HgBeSe2 (P-4m2) was studied in r²SCAN, where its conventional cell volume equals 90.72 Å³ and its number of formula units Z equals 1.

Within GGA-PBE, Ti2IrPdSi4 (Pm) is found to have a volume of the conventional unit cell (Z = 1) of 117.8 Å³.

tetragonal ZrTi2CuCd2 (I4/mmm, tetragonal) was studied in r²SCAN+D3(BJ)-ATM, where its cell volume V equals 431.9 Å³ and its number of atoms in the cell equals 24.

monoclinic Ba3Sr4O7 (C2/m, monoclinic) was studied in HSE, where its unit cell volume (Z = 2) equals 527.0 Å³.

fcc indium was studied in SCAN, where its unit cell volume (4 atoms) equals 103.8 Å³ and its volume per atom equals 25.94 Å³.

LaPb2Bi2 (Cmcm) was studied in r²SCAN+rVV10, where its cell volume (20 atoms) equals 627.2 Å³.

Within r²SCAN, tetragonal Mg2Pd9Pt (P4/mmm, tetragonal) is found to have a unit-cell volume (Z = 1) of 181.0 Å³ and a volume per atom of 15.08 Å³.

orthorhombic BaAgScTe3 (Cmcm, orthorhombic) was studied in r²SCAN, where its cell volume equals 744.0 Å³, its number of atoms in the cell equals 24 and its volume per atom equals 31.00 Å³.

Within r²SCAN+U, Ba2FeScO5 (P21/m) is found to have a unit cell volume (Z = 2) of 278.8 Å³ and a volume per atom of 15.49 Å³.

Within GGA-PBE, CoRh9 (C2/m) is found to have a cell volume (Z = 2) of 276.0 Å³.

Within r²SCAN, rhombohedral MgPb3S4 (R-3m, rhombohedral) is found to have a unit cell volume (hexagonal axes) of 583.9 Å³ and a number of atoms in the cell of 24.

Within r²SCAN+U, CeMnO4 (I-4m2) is found to have a unit cell volume of 169.6 Å³ and a number of atoms in the cell of 12.

Within vdW-DF-C09, trigonal CuZn5O6 (P3m1, trigonal) is found to have a unit cell volume of 141.1 Å³ and a number of atoms in the cell of 12.

cubic BZO was studied in PET-OMat-S (machine-learned potential), where its cell volume V equals 75.94 Å³ and its number of formula units Z equals 1.

tetragonal Hg2CdZnS4 (P-4m2, tetragonal) was studied in r²SCAN+rVV10, where its unit cell volume (16 atoms) equals 380.3 Å³.

Within MACE-MPA-0 (machine-learned potential), orthorhombic Ba2SrAu3Zn6Ga3 (Fmm2, orthorhombic) is found to have a unit cell volume (60 atoms) of 1357 Å³ and a volume per atom of 22.61 Å³.